Calculated properties

formula, space group, method, remark, result
RbF₂, "I4/mmm, No. 139", PBEsol, -, volume of the conventional unit cell 111.0 Å³; number of formula units Z 2
NaLuF4, P21/m, r2SCAN, -, volume of the conventional unit cell 161.8 Å³; number of formula units Z 2
ScGaV2O8, P-1, r2SCAN, -, volume of the conventional unit cell 245.2 Å³; number of formula units Z 2
CaCuSnO4, I4mm, PBE, -, volume of the conventional unit cell (Z = 2) 174.7 Å³
VFe₄Sn, "F4̄3m, No. 216", r2SCAN, -, volume of the conventional unit cell 333.6 Å³; number of formula units Z 4
Cs₆OS₂, "P3̄m1, No. 164", r2SCAN, -, volume of the conventional unit cell 330.4 Å³; number of atoms in the cell 9; volume per atom 36.72 Å³
CsCl-type CoSi, Pm-3m, MACE-MPA-0 (machine-learned potential), -, volume of the conventional unit cell 20.81 Å³; number of atoms in the cell 2
magnesium difluoride, "R3̄m, No. 166", PBE+D3(BJ), -, volume of the conventional unit cell (hexagonal axes) 102.6 Å³; number of atoms in the cell 9
Os₂O₂BrCl₃, "C2, No. 5", rev-vdW-DF2, -, volume of the conventional unit cell 306.4 Å³; number of formula units Z 2
CsCl-type lanthanum monophosphide, -, PBEsol+D3, -, volume of the conventional unit cell (2 atoms) 45.45 Å³
zinc metagermanate, "C2/m, No. 12", PBE+D3(BJ), -, volume of the conventional unit cell (20 atoms) 216.6 Å³
ordered KZn₀.₅Cd₀.₅As, "P4̄m2, No. 115", PBEsol, -, volume of the conventional unit cell 152.2 Å³; number of atoms in the cell 6
RbI₂Cl, "Pnma, No. 62", PBE, -, volume of the conventional unit cell (Z = 4) 683.4 Å³; volume per atom 42.71 Å³
ZrNbGaC, "P6̄m2, No. 187", r2SCAN, -, volume of the conventional unit cell (8 atoms) 124.5 Å³
InGaAsSb, P3m1, PET-OMat-S (machine-learned potential), -, volume of the conventional unit cell 240.1 Å³; number of formula units Z 2
Zr₁₈O₄N₁₇, "C2/m, No. 12", r2SCAN, -, volume of the conventional unit cell 950.8 Å³; number of atoms in the cell 78; volume per atom 12.19 Å³
Hf3B2, P4/mbm, HISS, -, volume of the conventional unit cell (10 atoms) 146.3 Å³; volume per atom 14.63 Å³
Be2Si2Bi3Sb, C2, PET-OMAD-S (machine-learned potential), -, volume of the conventional unit cell (Z = 2) 416.5 Å³
BaRh5P2, Immm, r2SCAN, -, volume of the conventional unit cell 262.2 Å³; number of atoms in the cell 16
Sc₅N₄, "R3̄m, No. 166", rVV10, -, "volume of the conventional unit cell (hexagonal axes, 27 atoms) 355.1 Å³"
BaSrMgP₂, "Cmc2₁, No. 36", r2SCAN+rVV10, -, volume of the conventional unit cell 565.4 Å³; number of atoms in the cell 20
In₃Sb, "Pmm2, No. 25", LDA, -, volume of the conventional unit cell 102.2 Å³; number of atoms in the cell 4; volume per atom 25.55 Å³
Fr₂Ni₃Se₄, "Fmmm, No. 69", r2SCAN+rVV10, -, volume of the conventional unit cell (Z = 4) 972.7 Å³
PtTeSe, P3m1, rev-vdW-DF2, -, volume of the conventional unit cell 67.92 Å³; number of formula units Z 1
Ca₃YSc₂Pt₆, "C2, No. 5", PBEsol, -, volume of the conventional unit cell 491.8 Å³; number of atoms in the cell 24
Hf₃V₂Se₉Te, "P3m1, No. 156", r2SCAN+rVV10, -, volume of the conventional unit cell (Z = 1) 359.8 Å³
wurtzite cadmium(II) telluride, -, r2SCAN+D3(BJ), -, volume of the conventional unit cell (Z = 2) 137.4 Å³
CoNi₂, "P3̄m1, No. 164", WC, -, volume of the conventional unit cell 31.24 Å³; number of atoms in the cell 3
Ti₂AgN, "Pmmn, No. 59", r2SCAN, -, volume of the conventional unit cell (8 atoms) 107.4 Å³
Ag₂PbSnCl₆, "R3, No. 146", TM, doubtful: it relaxed to a cell whose proportions differ from the given one's by over 8%, "volume of the conventional unit cell (hexagonal axes, Z = 3) 788.1 Å³"
CaHfRh₂, "Fm3̄m, No. 225", r2SCAN, -, volume of the conventional unit cell (Z = 4) 285.6 Å³
indium(II) sulfide, "P6₃/mmc, No. 194", MACE-MPA-0+D3(BJ) (machine-learned potential), -, volume of the conventional unit cell (8 atoms) 217.0 Å³; volume per atom 27.12 Å³